Calculated properties

Within PBEsol, ScTiC2 in R-3m is found to have a volume of the unit cell (hexagonal axes, 12 atoms) of 132.6 Å³.
Within SevenNet-l3i5 (machine-learned potential), B1 niobium carbide is found to have a unit cell volume (8 atoms) of 91.46 Å³ and a volume per atom of 11.43 Å³.